DFT results

| Formula | Symmetry | Functional | Resistivity times mean free path along worst axis [×10⁻¹⁶ Ω m²] |
|---|---|---|---|
| NdIrGe$_2$ | Immm | r²SCAN | 47.8 |
| ScNiSb | P63/mmc | r²SCAN | 23.0 |
| Hf$_3$Zn$_5$ | Cmcm | r²SCAN | 18.6 |
| Ru$_2$AlGe | Pmma | r²SCAN | 12.9 |